compound & space group & functional & result \\
\hline
tetragonal CoBiO$_{3}$ & - & DFT (r2SCAN) & total magnetic moment per formula unit 0.00 Bohr magnetons \\
BaPtP2O7 & C2/m & r2SCAN+rVV10 & magnetic moment per formula unit 0.00 μB \\
Cd$_{3}$As$_{2}$O$_{6}$ & C2/m & r2SCANh & magnetic moment 0.00 μB/formula unit \\
Al$_{4}$CdSb$_{4}$S & I$\bar{4}$ & hybrid DFT (HSE06) & total magnetic moment 0.00 μB/formula unit \\
PtTa$_{4}$B$_{2}$ & Cmmm & DFT (PBE) & total spin moment 0.00 μB per formula unit \\
NaSi & C2/c & DFT (r2SCAN) & total spin moment per formula unit 0.00 μB \\
Mo$_{3}$WNa$_{4}$O$_{14}$ & C2/c & r2SCAN+rVV10 & magnetic moment per formula unit 0.00 μB \\
Fe$_{2}$V$_{2}$O$_{13}$P$_{2}$ & C2 & r2SCAN+U & net magnetic moment 0.00 μB per formula unit \\